DFT results

Rb2NaCeBr6 in P21/c, #14 by HSE06 -> theoretical bandgap energy 4.8 eV